First-principles data

TlRb3Cs2Br6 in C2/m by r²SCAN+rVV10 -> electron effective mass mn* (density of states) 0.95 mₑ, effective DOS Nc (T = 300 K) 2.3e+19 cm^-3, energy separation between the two lowest conduction bands 0.46 eV, hole eff. mass 6.6 mₑ, density of states effective mass of holes 8.6 mₑ, Nv at 300 K 6.3e+20 cm^-3
SnIn3Cu8 in P3m1 by DFT (r2SCAN) -> occupation n_5s per Sn atom 1.5, band center ε_5s − EF of occupied Sn states -7.24 eV, occupation n_5p per Sn atom 2.9, band center ε_5p − EF of occupied Sn states -4.22 eV